| compound | symmetry | method | result |
|---|---|---|---|
| FeCoTe2 | P-3m1 | DFT (r2SCAN) | unit-cell volume (4 atoms) 68.75 Å³ |
| Cd3In2GaP3Se3 | Cm | DFT-PBEsol | unit-cell volume (24 atoms) 614.0 Å³ |
| BaSrCa2Cu | P4/mmm | DFT (r2SCAN) | unit-cell volume (5 atoms) 211.5 Å³; volume per atom 42.30 Å³ |
| TaMo2VSi4 | Pmm2 | DFT (r2SCAN) | unit-cell volume 116.6 Å³; number of formula units Z 1 |
| MgCdTe2 | P4/mmm | DFT (LDA) | unit-cell volume 102.7 Å³; number of formula units Z 1 |
| ScCu2 | I4/mmm | DFT (r2SCAN) | unit-cell volume (6 atoms) 89.41 Å³; volume per atom 14.90 Å³ |
| AlB2-type zirconium diboride | - | DFT-PBEsol | unit-cell volume (Z = 1) 30.23 Å³ |
| HoGa2 (holmium digallide) | P6/mmm | DFT (r2SCAN) | unit-cell volume (Z = 1) 61.26 Å³; volume per atom 20.42 Å³ |